Computed values

formula & space group & method & computed minimum direct band gap [eV] \\
\hline
monoclinic Sb$_3$AsO$_6$ & P2$_1$ & DFT-HSE06 & 4.26 \\